Simulation summary

r2SCAN predicts that the strontium platinum scandium oxide Sr2PtScO6 (Fm-3m) has an energy above the convex hull of 9 meV/atom, a cohesive energy per atom of 5.54 eV per atom, an electronic density of states at the Fermi level N(E_F) of 0.38 per eV per atom, a bare electronic specific heat coefficient γ of 9.0 mJ/(mol K²), a volumetric mass density of 6.63 g/cc and a SOC-corrected formation energy of -2.531 eV per atom.